LaZnSn [No. 46] by GGA-PBEsol → unit cell volume 300.6 Å³, number of atoms in the cell 12
magnesium bromide [No. 225] by rVV10 → unit cell volume 319.6 Å³, number of formula units Z 4
InSe3 [P1] by PET-OMat-S+D3(BJ) (machine-learned potential) → unit cell volume (Z = 2) 225.2 Å³
nickel monoaluminide [No. 166] by GGA-PBE → unit cell volume (hexagonal axes, 6 atoms) 72.59 Å³
W4CuAl3 [No. 156] by EAM (force field) → unit cell volume (Z = 1) 134.6 Å³
CuSi2 [No. 225] by AM05 → unit cell volume (Z = 4) 174.0 Å³
Be2MnO4 [Cmmm] by r²SCAN+U → unit cell volume 109.9 Å³, number of formula units Z 2, volume per atom 7.850 Å³
ScTaIr2 [Cmmm] by rev-vdW-DF2 → unit cell volume (Z = 2) 129.9 Å³